{"compound": "ruthenium tetraboride", "space_group": "Pmmn", "method": "r²SCAN", "ρ_el-ph (T = 300 K, lowest-resistivity direction) [μΩ cm]": 12.64}
{"compound": "Fe₂Pd", "space_group": "I4/mmm", "method": "GGA-PBEsol", "ρ_el-ph (T = 300 K, lowest-resistivity direction) [μΩ cm]": 4.24, "average phonon-limited current spin polarization [%]": 94, "unsigned mean current spin polarisation with phonon scattering alone [%]": 94, "highest spin polarisation of the phonon-limited conductivity along any direction [%]": 95}